DFT-PBEsol run on tetragonal YCoRuGe2 (yttrium cobalt ruthenium germanide) (I-4m2), (100) facet, film thickness 4.0 Å (remark: doubtful) finished: net magnetic moment = 0.16 μB per atom
r2SCAN+U run on trigonal CoAlPaO6 (cobalt aluminum protactinium oxide) (P312) finished: net magnetic moment = 0.00 μB per atom
DFT-r2SCAN run on tetragonal Eu2TeF2 (I4/mmm) finished: net magnetic moment = 2.80 μB per atom
DFT-r2SCAN run on cubic Ba3Ta4O12 (barium tantalum oxide) (Im-3m) finished: net magnetic moment = 0.00 μB per atom
DFT-r2SCAN run on orthorhombic BiMgZnO4 (bismuth magnesium zinc oxide) (Imma) finished: net magnetic moment = 0.00 μB per atom
DFT-r2SCAN run on NbCo4B2 (Cmmm) finished: net magnetic moment = 0.81 μB per atom
AM05+SOC run on cubic Ti-Ag compound TiAg (Pm-3m) finished: net magnetic moment = 0.47 μB per atom
DFT-r2SCAN run on cubic Nb-Rh-Pd compound Nb6RhPd (Pm-3) finished: net magnetic moment = 0.00 μB per atom